Calculated properties

[DFT-r2SCAN] Li₃Y₄AgSe₂S₆ in C2/m, no. 12: unit-cell volume = 689.3 Å³, number of atoms in the cell = 32
[vdW-DF-cx] SrRhIrGe₂ in I4̄m2, no. 119: unit-cell volume (Z = 2) = 189.0 Å³
[DFT-r2SCAN] YCoSiN in P4/nmm, no. 129: unit-cell volume = 107.8 Å³, number of atoms in the cell = 8
[DFT-r2SCAN] La₃YMg in C2/m, no. 12: unit-cell volume (20 atoms) = 689.2 Å³, volume per atom = 34.46 Å³
[GFN1-xTB (tight binding)] HfTi₃O₈ in C222, no. 21: unit-cell volume = 257.8 Å³, number of formula units Z = 2
[DFT-PBE] MgCuO2 in P-6m2: unit-cell volume (4 atoms) = 44.81 Å³, volume per atom = 11.20 Å³
[PET-MAD-S 1.6 (machine-learned potential)] Rb2TeBrCl3I2 in Cm: unit-cell volume = 662.8 Å³, number of formula units Z = 2
[r2SCAN+rVV10] YGaBr in P3̄m1, no. 164: unit-cell volume = 154.3 Å³, number of formula units Z = 2
[DFT-r2SCAN] Y₂CoSn₃ in Cm, no. 8: unit-cell volume = 277.8 Å³, number of formula units Z = 2
[PET-OMAD-S (machine-learned potential)] InGa₃As₃Sb in Cm, no. 8: unit-cell volume = 408.1 Å³, number of formula units Z = 2
[DFT-r2SCAN] USc₂Zr₂Pt₅ in Cmcm, no. 63: unit-cell volume (40 atoms) = 781.6 Å³
[DFT-PBEsol] HfTa₄Ir₅ in P4/mmm, no. 123: unit-cell volume = 158.4 Å³, number of atoms in the cell = 10
[DFT-HSE06] WMoRh₂ in Pmmm, no. 47: unit-cell volume = 57.37 Å³, number of formula units Z = 1
[OFR2] NiAu₃ in I4/mmm, no. 139: unit-cell volume (8 atoms) = 124.0 Å³
[DFT-PBE] rutile niobium(IV) oxide in P4₂/mnm, no. 136: unit-cell volume (6 atoms) = 71.78 Å³
[DFT-r2SCAN] PdRh₂Se₄ in C2/m, no. 12: unit-cell volume (Z = 2) = 269.9 Å³
[PET-OMat-S (machine-learned potential)] GaAlNAs in P3m1: unit-cell volume (Z = 1) = 66.09 Å³, volume per atom = 16.52 Å³
[SCAN] In₂CN₂O₂ in P6₃/mmc, no. 194: unit-cell volume = 174.7 Å³, number of atoms in the cell = 14
[DFT-r2SCAN] ZnSb₂O₄ (zinc antimonite) in P4₂/mbc, no. 135: unit-cell volume (Z = 4) = 436.2 Å³
[PET-MAD-S 1.6 (machine-learned potential)] Nb3Ge in Pm-3m: unit-cell volume (Z = 1) = 68.80 Å³, volume per atom = 17.20 Å³
[GFN1-xTB (tight binding)] Al₅P₄Sb in Imm2, no. 44: unit-cell volume = 439.0 Å³, number of formula units Z = 2
[r2SCANh] Na₈Li₃Au₅O₈ in Amm2, no. 38: unit-cell volume = 769.9 Å³, number of atoms in the cell = 48
[MACE-MPA-0+D3(BJ) (machine-learned potential)] InSbSe₃ in R3m, no. 160: unit-cell volume (hexagonal axes) = 383.2 Å³, number of formula units Z = 3
[DFT-r2SCAN] Mn₁₀B₄GaGe in I422, no. 97: unit-cell volume (Z = 2) = 345.2 Å³